formula; space group; functional; unit cell volume [Å³]; number of formula units Z
NbW₃; Immm, no. 71; SevenNet-0 (machine-learned potential); 132.9; 2